Simulation summary

compound  symmetry  theory  result
In7PSb6  I-4m2, no. 119  r²SCAN  unit cell volume 945.0 Å³; number of atoms in the cell 28
La4SbSe2S  Fmmm, no. 69  r²SCAN  unit cell volume (64 atoms) 1885 Å³
ordered Mg0.25Cd0.5Zn0.25Te0.5S0.5  Cmm2, no. 35  r²SCAN  cell volume 444.5 Å³; number of atoms in the cell 16; volume per atom 27.78 Å³
rhombohedral KNbO3  -  PET-OMAD-S (machine-learned potential)  unit cell volume (hexagonal axes) 192.9 Å³; number of atoms in the cell 15